Computed values

Compound, Space group, Functional, Result
KNa4I5, Immm, DFT-r2SCAN, unit cell volume 719.4 Å³; number of formula units Z 2
HoCoB4, "Pbam, No. 55", DFT-PBE, unit cell volume 225.4 Å³; number of atoms in the cell 24
Sr3LaScN4, "P2_1/c, No. 14", DFT-r2SCAN, unit cell volume 694.1 Å³; number of atoms in the cell 36
Mo2VSnS8, "Imm2, No. 44", r2SCAN+D3(BJ), cell volume (24 atoms) 454.4 Å³; volume per atom 18.93 Å³
Y3PN5, "I4/mcm, No. 140", DFT-r2SCAN, volume of the unit cell (36 atoms) 438.8 Å³
Mg3ZnTe4, Pmm2, PET-MAD-S 1.6 (machine-learned potential), unit-cell volume (8 atoms) 258.8 Å³
SrRuIn4, "Pmma, No. 51", DFT-r2SCAN, unit cell volume (Z = 2) 292.3 Å³
Sr3Ca3Au2Hg2, "Amm2, No. 38", PET-OMAD-S (machine-learned potential), conventional cell volume (20 atoms) 606.5 Å³